Computed values

| crystal | symmetry | case | method | remark | result |
|---|---|---|---|---|---|
| PX-phase lead titanate | - | H$_{i}$ center, in the growth environment that most promotes this defect | r²SCAN with HSE06 band edges | further charges may be stable | formation energy in the +1 charge state with the Fermi level at the valence band maximum -1.43 eV; formation energy in the -1 charge state with the Fermi level at the valence band maximum 4.50 eV |
| titanium gallium nitride Ti$_{2}$GaN | R$\bar{3}$m | - | PBEsol | - | electron-phonon resistivity at 300 K 22 μΩ·cm |
| Ca3PbH2 | Cmcm | at 600 K | r2SCAN | - | cubic anharmonicity of the forces at classical thermal amplitudes as a percentage of the harmonic term 28; % of heat-carrying phonon scattering from 4ph processes 17; off-diagonal contribution to lattice thermal conductivity in percent 19 |
| Pnma BeAl2O4(100) on P63/mmc MoSe2(0001), fit 2 | - | - | r²SCAN+rVV10 | - | work of separation 0.536 J/m²; minimum atom–atom distance between film and substrate 2.62 Å; interfacial dipole shift 1.06 eV |
| intermetallic Hf$_{3}$In | Pm$\bar{3}$m | - | r2SCAN | - | formation energy per atom -0.2 eV/atom |
| cadmium zinc sulfide CdZn$_{7}$S$_{8}$ | P3m1 | - | PBEsol | - | formation energy per atom -0.8 eV/atom |
| gallium(III) telluride (Ga$_{2}$Te$_{3}$) | Cc | temperature: 600 K | r²SCAN+rVV10 | - | phonon frequency below which 50% of the heat is carried for a grain size of 100 nm 34 cm-1; phonon frequency below which 90% of the heat is carried for a grain size of 100 nm 72 cm-1 |
| C4H5BrN2O | P-1 | at 4 GPa | PET-MAD-S 1.6+D3(BJ) (machine-learned potential) | without LO-TO splitting | ω$_{max}$(Γ) 3622 cm-1 |
| Ag$_{10}$Si$_{3}$S$_{11}$ | P$\bar{1}$ | Ag$_{i}$ center | HSE06 | - | (1+/0) level relative to the valence band maximum 1.98 eV; (1+/0) level's depth below the conduction band minimum 0.03 eV |
| C$_{6}$H$_{7}$N$_{3}$O$_{3}$ | P2$_{1}$/c | (001) biaxial strain, ε = +0.8% | r²SCAN+D3(BJ) | - | unit cell dimension a 9.099 Å; unit-cell edge length b 11.31 Å; cell length c 6.588 Å; mass density 1.659 g/cm^3; average nearest-neighbor distance 1.130 Å; shortest bond length from N to its first coordination sphere 1.028 Å |
| Y5Zn2Ga | I4/mcm | - | r2SCAN | - | J$_{s}$ 0.022 T; spin polarisation P(E$_{F}$) 7 % |
| ThGeS | I4/mmm | - | r2SCAN | - | formation energy per atom -1.6 eV/atom |
| K5GeAs3 | Pnma | (100) surface | the study of adsorption in HSE06+D4 (starting from r²SCAN's structures) | at this coverage | adsorption energy of hydrogen from HSE06 with the D4 dispersion correction 0.30 eV; E$_{ads}$(H) − E$_{ads}$(S) (HSE06+D4) 1.75 eV |
| CsSrCO$_{3}$F | P$\bar{6}$m2 | (11$\bar{2}$0) biaxial strain, ε = -2% | TASK | - | electron effective mass m* 1.39 m₀ |
| Sc2InSn2 | P4/mbm | - | r2SCAN | - | real dielectric function ε$_{1}$(633 nm) 3.2; absorptive part ε$_{2}$ of the complex permittivity for 633 nm light 25 |
| lanthanum tantalum nitride LaTaN$_{2}$ | R$\bar{3}$m | - | r2SCAN | - | nitrogen 2p occupation number per atom 4.0; centre of gravity of the occupied N 2p states with respect to the Fermi energy -4.79 eV |